Calculated properties

r2SCAN+rVV10 with HSE06 band edges gives Li on Mg's site in MgHgSe2 (P3m1) (in the growth that favours it most) a defect formation energy of the 0 charge state for E$_{F}$ at the valence band edge of 0.81 eV and a defect formation energy of the -1 charge state for E$_{F}$ at the valence band edge of 0.87 eV.
r2SCAN+rVV10 gives C$_{14}$H$_{15}$NO$_{5}$ (No. 2) a principal EFG component V$_{zz}$ at the N site of -5.80 ×10²¹ V/m², an asymmetry parameter of the electric field gradient at N of 0.70, a modulus of the nitrogen nuclear quadrupole coupling e²Qq/h of 2.87 MHz and a highest zero-field quadrupole resonance frequency of the N nuclei of 2.65 MHz.
DFT-r2SCAN predicts that the (001) surface of Nd2SnTe (I41/amd) has a vacuum work function of 3.72 eV.
r2SCAN and r2SCAN+rVV10 predicts that SbSeS5 (P1) (remark: signs depend on the cell's orientation) has an EO coefficient r13 of -1.60 pm/V, an EO coefficient r63 of 1.31 pm/V, an EO coefficient r51 of -1.24 pm/V, an EO coefficient r62 of 1.07 pm/V, an EO coefficient r12 of -0.14 pm/V and an EO coefficient r61 of -0.02 pm/V.
r2SCAN + SOC gives Cu3TaTe4 (P-43m) (remark: The undoped crystal's own electrons and holes change the coefficient by 10 μV/K or more up to 10¹⁸ per cm³ at 900 K, and the second set's often at heavier doping and lower temperature too. Those values hang on the gap, and on giving electrons and holes the same relaxation time. r2SCAN usually makes a gap too narrow. HSE06 gives these bands a gap of 1.58 eV) an intrinsic carrier density at 600 K of 1.6e+15 cm⁻³ and an intrinsic carrier density at 900 K of 1.5e+17 cm⁻³.
DFT-r2SCAN predicts that Rh$_{2}$CaB$_{2}$O (No. 139) has a magnetization M of 0.00 μB/atom.
r2SCAN+rVV10 with HSE06 band edges gives Sr$_{3}$Ti$_{2}$O$_{7}$(001)/KCl(100) a valence band offset (Sr$_{3}$Ti$_{2}$O$_{7}$ relative to KCl) of 2.30 eV and a conduction band offset (Sr$_{3}$Ti$_{2}$O$_{7}$ relative to KCl) of -0.840 eV.
r2SCAN with HSE06 band edges gives Ba vacancy in Ba2CaTeO6 (Fm-3m) (in the growth that favours it most) (remark: further charges may be stable) a defect formation energy of the +2 charge state for E$_{F}$ at the valence band edge of 4.56 eV, a defect formation energy of the -1 charge state for E$_{F}$ at the valence band edge of 4.42 eV and a defect formation energy of the -2 charge state for E$_{F}$ at the valence band edge of 5.46 eV.
DFT-r2SCAN gives Ga$_{8}$Ag$_{3}$Y$_{3}$ (No. 71) a number of electrons in occupied 4d states per Y atom of 2.2, an Y 4d-band center vs. E$_{F}$ (occupied states) of -2.79 eV, a number of electrons in occupied 4d states per Ag atom of 9.7, an Ag 4d-band center vs. E$_{F}$ (occupied states) of -5.64 eV, a number of electrons in occupied 4s states per Ga atom of 1.0 and a Ga 4s-band center vs. E$_{F}$ (occupied states) of -7.30 eV.
r2SCAN, at 300 K with vibrations predicts that Al$_{2}$MnGe (No. 63) has an equilibrium volume at room temperature (r2SCAN + phonons) of 15.18 A^3/atom.
DFT (LDA) gives HfAl$_{2}$ZnN$_{4}$ (No. 121) a frequency of the lowest Γ-point optical mode (negative values denote imaginary frequencies) of 171.4 1/cm.
DFT-HSE06 predicts that V$_{3}$K$_{5}$Cl$_{12}$ (No. 189) has a magnitude of the largest V magnetic moment within atomic spheres of 2.27 μB.
DFT-r2SCAN predicts that Ga$_{2}$Cd$_{2}$Sr (No. 139) has a 450 nm reflectance of 54 %, a 550 nm reflectance of 53 %, a 633 nm reflectance of 45 % and a 650 nm reflectance of 44 %.
DFT-r2SCAN predicts that Ge4RuP4 (P1) (remark: without LO-TO splitting) has a highest optical phonon frequency at Γ of 419 1/cm.
PET-OMat-S+D3(BJ) (machine-learned potential) gives a Sb dopant on an Al site in wurtzite aluminum nitride (No. 186) (1 in every 36 substituted) a substitutional energy of 6.17 eV.
DFT-r2SCAN gives Rb2KHg2F7 (I4/mmm) an average Rb Bader charge of 0.91 e, an average K Bader charge of 0.92 e, an average Hg Bader charge of 1.30 e and an average F Bader charge of -0.76 e.
DFT-r2SCAN gives Ga$_{3}$InAu (No. 11) a number of electrons in occupied 5d states per Au atom of 9.5, an Au 5d-band center vs. E$_{F}$ (occupied states) of -5.52 eV, a number of electrons in occupied 5s states per In atom of 1.2, an In 5s-band center vs. E$_{F}$ (occupied states) of -4.58 eV, a number of electrons in occupied 5p states per In atom of 1.6 and an In 5p-band center vs. E$_{F}$ (occupied states) of -4.03 eV.
DFT-r2SCAN predicts that SnIn$_{2}$ZnP$_{4}$ (No. 121) has an e-ph coupling parameter for 0.1 doped holes per atom using the r²SCAN functional of 0.25, an ω$_{log}$ (r2SCAN, 0.1 holes/atom) of 15.6 meV, a superconducting critical temperature T$_{c}$ at a hole doping of 0.1 per atom (anisotropic theory, r2SCAN) of 0.0 K and a superconducting critical temperature T$_{c}$ at a hole concentration of 0.1 per atom in r2SCAN of 0.0 K.
r2SCAN+rVV10 gives AuPd$_{2}$Te$_{4}$ (No. 12) a total DOS at the Fermi energy calculated with SOC of 0.54 per eV per atom.
r2SCAN+rVV10 predicts that TaSnGaO$_{6}$ (No. 14) has a D$_{calc}$ of 7.82 g/cm3 and an energy of cohesion of 5.99 eV per atom.
DFT-HSE06 predicts that Au$_{3}$Na$_{2}$KSbP (No. 160) (biaxial ε$_{∥}$ = -1.6%, (0001) plane) has a calculated electronic band gap of 0.53 eV.
DFT-r2SCAN predicts that Ac4RhO7 (C2/m) has a minimum Rh–O interatomic distance of 2.03 Å and a minimum Ac–O interatomic distance of 2.38 Å.
MACE-MPA-0 (machine-learned potential) gives ordered Ta$_{0.2}$Nb$_{0.8}$ (No. 12) a bulk elastic modulus of 172 GPa.
DFT-r2SCAN predicts that Ga$_{2}$Au$_{3}$Ag$_{3}$ (No. 63) has an atomic volume of 17.8 A^3/atom.
r2SCAN+rVV10 gives the (001) surface of C9H10AgNO3 (P21) (ending in H over H and C, from the bulk band edges) a surface ionization energy of 5.30 eV.
DFT-HSE06 predicts that In$_{2}$NbZr$_{3}$C$_{2}$ (No. 156) has an E$_{form}$ of -0.79 eV per atom.
DFT-HSE06 gives Ca3SiO (Imma) (-0.5% uniaxial strain along [010]) a longest center-to-vertex distance in the Si coordination polyhedron of 3.592 Å and a mean transverse normal strain of 0.090 %.
r2SCAN+rVV10 predicts that Np$_{3}$ScK$_{4}$S$_{8}$ (No. 166) has a local magnetic moment on Sc of 0.06 μB and a local magnetic moment on Np of 3.62 μB.
DFT-r2SCAN gives V$_{3}$AuO$_{9}$ (No. 15) an electron effective mass m$_{n}$* (density of states) of 1.8 m0, a conduction band effective density of states N$_{c}$ at room temperature of 6e+19 cm⁻³, an energy of the next conduction band above the lowest one of 0.36 eV, an effective mass of a hole (m*$_{h}$) of 2.2 m0, a valence band DOS mass of 8.0 m0 and a N$_{V}$ (300 K) of 5.7e+20 cm⁻³.
r2SCAN+rVV10 gives PtTeCl$_{2}$ (No. 2) a bulk elastic modulus of 29 GPa.
SevenNet-0 (machine-learned potential) gives InB$_{4}$P$_{5}$ (No. 44) a shear modulus (VRH average) of 43.12 GPa, a VRH Young's modulus of 115.5 GPa, a Poisson's ratio (Hill) of 0.340, an empirical-model Hv of 6.511 GPa, a polycrystalline longitudinal elastic wave velocity v$_{l}$ of 6.876 km s⁻¹ and a polycrystalline transverse sound velocity of 3.388 km s⁻¹.
DFT-r2SCAN predicts that IrCo$_{2}$ (No. 63) has a magnetization of 1.46 T and a spin polarisation at the Fermi level of -37 %.